Calculated properties

formula	symmetry	theory	result
tetragonal Ba-La-Y-Ru compound BaLa<sub>2</sub>YRu	No. 123	r2SCAN	unsigned quadrupole coupling constant (QCC) of Ru 66.5 MHz; highest nuclear quadrupole resonance frequency of ruthenium 19.9 MHz
triclinic C<sub>12</sub>H<sub>26</sub>Br<sub>2</sub>N<sub>2</sub>O<sub>2</sub>	No. 2	r²SCAN+rVV10	unsigned quadrupole coupling constant (QCC) of N 1.08 MHz; highest nuclear quadrupole resonance frequency of nitrogen 1.05 MHz; electric field gradient V<sub>zz</sub> at Br -3.32 ×10²¹ V/m²; EFG asymmetry (Br) 0.71; unsigned quadrupole coupling constant (QCC) of Br 24.8 MHz; highest nuclear quadrupole resonance frequency of bromine 13.4 MHz